Formula, Symmetry, Method, Result
Pb₃Si₃P₈, P-6, GGA-PBEsol, D_calc 4.433 g/cm^3; mean NN distance 2.369 Å; lattice parameter along the a axis 10.54 Å; unit-cell edge length c 3.715 Å; ⟨d⟩ from the Pb site to its 4 NNs 2.686 Å
Cs₃AgI₄, P-42₁c, GGA-PBE, D_calc 4.16 g/cm^3; cohesion energy 2.45 eV atom⁻¹
WMo₂Se₄S₂, P-6m2, r²SCAN+D4, D_calc 6.81 g/cm^3; formation energy with respect to competing phases 20 meV atom⁻¹
half-Heusler CePtBi, -, r²SCAN, D_calc 11.16 g/cm^3; formation energy with respect to competing phases -96 meV atom⁻¹; cohesion energy 5.10 eV atom⁻¹